At the PBE level, Ca2O5STi2 [Amm2] shows a unit cell volume (Z = 2) of 287.2 Å³ and a volume per atom of 14.36 Å³.
At the BEEF-vdW level, Ge3SnTe4 [P3m1] shows a unit cell volume of 284.5 Å³ and a number of formula units Z of 1.
According to TPSS, AlCuNiPd [I-4m2] has a unit cell volume (Z = 2) of 100.5 Å³.
According to r²SCAN+rVV10, BaGeRb2Te4 [P1] has a unit cell volume of 1264 Å³ and a number of atoms in the cell of 32.
According to r²SCAN+rVV10, Ca2Se5Sn2 [Cmc21] has a unit cell volume of 974.9 Å³ and a number of formula units Z of 4.
According to PBE, matlockite-type BaFCl [P4/nmm] has a unit cell volume of 143.9 Å³ and a number of formula units Z of 2.
At the HSE06 level, CuInSn6 [R-3] shows a unit cell volume (hexagonal axes, Z = 3) of 625.0 Å³.
According to PET-OMAD-S (machine-learned potential), KLaZr2O6 [P4/mmm] has a unit cell volume of 140.7 Å³ and a number of atoms in the cell of 10.